Crystal & Symmetry & Theory & Result \\
\hline
AgGaMg & Pnma & DFT-r2SCAN & share of sunlight that a flat surface absorbs 30 %; plasmonic quality −ε1/ε2 at 350 nm 1.42; reflectance at 350 nm 74 %; transmittance of daylight through a film 10 nm thick 15 %; contrast of the reflectance between polarisations at 350 nm 3 points; ratio of the second-greatest to the greatest of the three principal plasma energies 0.93 \\
CsTh2Te6 & Immm & DFT-r2SCAN & share of sunlight that a flat surface absorbs 63 %; plasmonic quality −ε1/ε2 at 633 nm 0.00; reflectance at 633 nm 33 %; transmittance of daylight through a film 10 nm thick 66 % \\
IrPd$_5$Te$_4$ & C2 & r2SCAN+rVV10 & share of sunlight that a flat surface absorbs 43 %; ratio of the second-greatest to the greatest of the three principal plasma energies 0.96; mean absorption of a small sphere in water from 400 to 700 nm 21.0 μm² per μm³ \\
B$_4$TaY & Cmmm & DFT-r2SCAN & share of sunlight that a flat surface absorbs 52 %; plasmonic quality −ε1/ε2 at 633 nm 0.00; reflectance at 633 nm 43 %; transmittance of daylight through a film 10 nm thick 28 % \\
Ga$_2$Mg & P6$_3$/mmc & DFT-r2SCAN & share of sunlight that a flat surface absorbs 35 %; plasmonic quality −ε1/ε2 at 633 nm 0.00; reflectance at 633 nm 72 %; transmittance of daylight through a film 10 nm thick 5 % \\
Pb2NbS2 & R3m & r2SCAN+rVV10 & share of sunlight that a flat surface absorbs 39 %; plasmonic quality −ε1/ε2 at 633 nm 0.19; reflectance at 633 nm 48 % \\
Sr3In2 & I4/mmm & DFT-r2SCAN & share of sunlight that a flat surface absorbs 35 %; plasmonic quality −ε1/ε2 at 555 nm 0.86; reflectance at 555 nm 58 %; transmittance of daylight through a film 10 nm thick 49 %; contrast of the reflectance between polarisations at 555 nm 13 points; ratio of the second-greatest to the greatest of the three principal plasma energies 1 \\
AsPdZn & F$\bar{4}$3m & DFT-r2SCAN & share of sunlight that a flat surface absorbs 42 %; plasmonic quality −ε1/ε2 at 633 nm 0.00; reflectance at 633 nm 40 %; transmittance of daylight through a film 10 nm thick 35 %; contrast of the reflectance between polarisations at 633 nm 0 points; ratio of the second-greatest to the greatest of the three principal plasma energies 1 \\
GeLi$_3$ & R$\bar{3}$m & DFT-r2SCAN & share of sunlight that a flat surface absorbs 54 %; plasmonic quality −ε1/ε2 at 555 nm 0.00; reflectance at 555 nm 37 %; transmittance of daylight through a film 10 nm thick 39 %; contrast of the reflectance between polarisations at 555 nm 23 points; ratio of the second-greatest to the greatest of the three principal plasma energies 1 \\
BiO (bismuth(II) oxide) & R$\bar{3}$m & r2SCAN+rVV10 & share of sunlight that a flat surface absorbs 51 %; plasmonic quality −ε1/ε2 at 633 nm 0.00; reflectance at 633 nm 35 % \\
SrCu2As2 & P4/nmm & DFT-r2SCAN & share of sunlight that a flat surface absorbs 49 %; plasmonic quality −ε1/ε2 at 800 nm 0.84; reflectance at 800 nm 55 %; transmittance of daylight through a film 10 nm thick 56 %; contrast of the reflectance between polarisations at 800 nm 52 points \\
CaCu$_2$Zn$_3$ & P6/mmm & DFT-r2SCAN & share of sunlight that a flat surface absorbs 22 %; plasmonic quality −ε1/ε2 at 555 nm 1.91; reflectance at 555 nm 77 %; transmittance of daylight through a film 10 nm thick 46 %; contrast of the reflectance between polarisations at 555 nm 8 points; ratio of the second-greatest to the greatest of the three principal plasma energies 0.74 \\
Mg$_3$Pd & Fm$\bar{3}$m & DFT-r2SCAN & share of sunlight that a flat surface absorbs 26 %; plasmonic quality −ε1/ε2 at 633 nm 0.00; reflectance at 633 nm 41 %; transmittance of daylight through a film 10 nm thick 23 %; contrast of the reflectance between polarisations at 633 nm 0 points; ratio of the second-greatest to the greatest of the three principal plasma energies 1 \\
CTeTh & C2/m & DFT-r2SCAN & share of sunlight that a flat surface absorbs 65 %; plasmonic quality −ε1/ε2 at 633 nm 0.00; reflectance at 633 nm 24 %; transmittance of daylight through a film 10 nm thick 62 % \\
Pt$_2$ScSi & Cmcm & r2SCAN+rVV10 & share of sunlight that a flat surface absorbs 52 %; plasmonic quality −ε1/ε2 at 633 nm 0.00; reflectance at 633 nm 47 %; contrast of the reflectance between polarisations at 633 nm 12 points \\
V2IrB2 & P4/mbm & DFT-r2SCAN & share of sunlight that a flat surface absorbs 42 %; plasmonic quality −ε1/ε2 at 633 nm 0.00; reflectance at 633 nm 55 %; transmittance of daylight through a film 10 nm thick 19 %; contrast of the reflectance between polarisations at 633 nm 14 points; mean ε2 of the transitions between bands from 800 to 2500 nm 43.8 \\